DFT-r2SCAN gives Au$_{2}$MnIn (space group #225) a site moments (Mn) of 4.27 μB and a site moments (In) of -0.03 μB.
DFT-PBEsol gives Rh$_{4}$Fe (space group #166) a spin polarisation near the Fermi level of -4.65 % and a largest spin moment on one atom of 2.560 μB.
r2SCAN shifted to the HSE06 gap predicts that Mg6Bi2AsN (space group Fm-3m) has a direct absorption at 589 nm of 26 per μm and an efficiency of an ideal solar cell 0.5 μm thick by direct absorption of 22.9 %.
G0W0 with the Bethe-Salpeter equation (from r2SCAN) predicts that Sc2IF5 (space group Cmmm) has a calculated optical gap by G0W0 and the Bethe-Salpeter equation of 4.02 eV, an energy of the lowest direct exciton by G0W0 and the Bethe-Salpeter equation of 4.02 eV and a calculated binding energy of the exciton that the optical gap counts of 1.46 eV.
r2SCAN with HSE06 band edges predicts that substitutional Nd on the Sn site in tin(IV) sulfide (SnS₂) (space group Fd-3m) (in the growth that favours it most) (remark: further charges may be stable) has a formation energy with Fermi level in mid gap of 1.82 eV.
DFT-r2SCAN predicts that BaCu$_{2}$Ge$_{3}$O$_{9}$·H$_{2}$O (space group #63) has an electron mass (along a) of 1.8 m_e, an electron mass (along c) of 8.9 m_e and an electron mass (along b) of 15 m_e.
r2SCAN with spin–orbit coupling predicts that BaLa$_{2}$S$_{4}$ (space group #62) has a valence spin splitting of 0.00 meV, a valence spin splitting coefficient α of 0.00 eV Å, a conduction spin splitting of 0.00 meV and a conduction spin splitting coefficient α of 0.00 eV Å.
r2SCAN+U gives Bi-2223 (Sr$_{2}$Ca$_{2}$Bi$_{2}$Cu$_{3}$O$_{10}$) a nearest neighbours (Cu–O) of 1.88 Å, a nearest neighbours (Bi–O) of 2.01 Å, a nearest neighbours (Ca–O) of 2.45 Å and a nearest neighbours (Sr–O) of 2.58 Å.
DFT-r2SCAN predicts that Co$_{3}$Rh$_{2}$Pt$_{2}$ (space group #12) has a resistivity times mean free path along worst axis of 9.95 ×10⁻¹⁶ Ω m² and a spin polarisation of current of 17 %.
DFT-r2SCAN predicts that TaNb$_{12}$In$_{3}$ (space group #47) has an interband ε2 (0.5 eV) of 131, an interband ε2 (0.75 eV) of 75, an interband ε2 (1 eV) of 51, an interband ε2 (1.25 eV) of 42, an interband ε2 (1.5 eV) of 35 and an interband ε2 (2 eV) of 25.
DFT-r2SCAN predicts that zinc chromate(VI) (space group #63) has a static dielectric constant of 10.1.
r2SCAN+rVV10 gives Ca$_{2}$BiS (space group #166) a field gradient Vzz (Ca) of -0.72 ×10²¹ V/m², a field gradient's asymmetry (Ca) of 0.00, a quadrupole coupling size (Ca) of 0.711 MHz, a highest NQR line (Ca) of 0.152 MHz, a field gradient Vzz (Bi) of -65.3 ×10²¹ V/m² and a field gradient's asymmetry (Bi) of 0.00.
DFT-r2SCAN predicts that Na$_{2}$Bi$_{5}$AuO$_{11}$ (space group #127) (remark: has imaginary modes) has a most imaginary phonon frequency of -271 cm-1, a highest phonon frequency of 977 cm-1 and a highest longitudinal phonon frequency at gamma of 977 cm-1.
r2SCAN+rVV10 predicts that CaGa$_{2}$Br$_{8}$ (space group #12) has a volume of 32.8 Å³/atom.
r2SCAN+rVV10 predicts that La$_{2}$YZnTe$_{5}$ (space group #36) has a mean Bader charge (La) of 1.66 e, a mean Bader charge (Y) of 1.78 e, a mean Bader charge (Zn) of 0.46 e and a mean Bader charge (Te) of -1.11 e.
DFT-HSE06 gives LiThNSe (space group #166) (strained +4.5% in shear between [11$\bar{2}$0] and [1$\bar{1}$00]) a calculated band gap of 2.73 eV.
Measurements on Rh2MnGe (Fm-3m) find a saturation moment per atom of 1.07 μB (L2_1). DFT-r2SCAN predicts that Heusler Rh$_{2}$MnGe (space group #225) has a net magnetic moment of 1.25 μB/atom.
DFT-r2SCAN gives Nb4MnRu5 (space group C2/m) a site moments (Mn) of 3.15 μB.
DFT-r2SCAN gives Zr3Cu2Si4 (space group C2/m) a calculated band gap of 0.00 eV.
DFT-r2SCAN gives Sc4PdAgZn2 (space group R-3m) (remark: metallic, and in good metals electrons carry most of the heat) a bulk over shear modulus of 2.24, a longitudinal sound speed of 5.04 km/s, a transverse sound speed of 2.67 km/s, a mean sound speed of 2.98 km/s, a Debye temperature of 334 K and a minimum lattice thermal conductivity of 0.82 W/(m K).
r2SCAN with HSE06 band edges gives a sulfur substitutional on phosphorus (S$_{P}$) in Cd$_{2}$GeP$_{4}$ (space group #62) (4c site (0.1, 0.25, 0.96)) (remark: further charges may be stable) a transition level above valence band (+1/-1) of 1.21 eV and a transition level below conduction band (+1/-1) of 0.06 eV.
r2SCAN+U and r2SCAN predicts that 2H-AgCoO2 (space group P63/mmc) has a strongest Raman line of 658 cm-1, a strongest Raman line percent of area of 52, a strongest Raman line efficiency of 1600 ×10⁻⁹ per cm per sr, a total Raman efficiency of 3100 ×10⁻⁹ per cm per sr and a mean electronic permittivity of 8.46.
DFT-r2SCAN gives Sr$_{8}$Pt$_{2}$In (space group #12) a nearest neighbours (Sr–Pt) of 3.15 Å and a nearest neighbours (Sr–In) of 3.51 Å.
DFT-r2SCAN predicts that SrMnGa$_{2}$Ge (space group #123) has a Curie Weiss temperature of -853 K.
r2SCAN+rVV10 gives a Pd (100)/Sb$_{2}$Se$_{3}$ (100) stack a shortest distance across of 2.40 Å and an interface dipole of -0.00532 eV.
r2SCAN+D4 gives GeS2 (space group P-3) a barrier to sliding of 0.20 meV/Å² and a barrier to sliding, at the harder gap if there are two of 1.79 meV/Å².
DFT-r2SCAN gives LaRhPdGa$_{2}$ (space group #129) a states at the Fermi level of 0.44 per eV per atom.
r2SCAN+rVV10 predicts that CsScGeBr$_{6}$ (space group #149) has an electrons per atom (filled shells, Br 4p) of 5.4 and a band centre from the valence band top (filled shells, Br 4p) of -2.03 eV.
HSE06+BSE predicts that PbMnZnF$_{6}$ (space group #149) has a binding energy of the lowest direct exciton of 1.360 eV and a refractive index at 589 nm with excitons of 1.659.
r2SCAN+rVV10 predicts that Ir-193 Moessbauer spectrometry of Ti$_{3}$IrS$_{8}$ (space group #166) has an isomer shift against Ir metal (Ir) of -0.89 mm/s.
DD-RSH-CAM predicts that LiBa$_{2}$O$_{6}$I (space group #225) has a calculated band gap of 6.44 eV.
DFT-r2SCAN gives Y$_{3}$Pt$_{7}$Si$_{4}$ (space group #12) a shear modulus of 72 GPa and a Young's modulus of 188 GPa.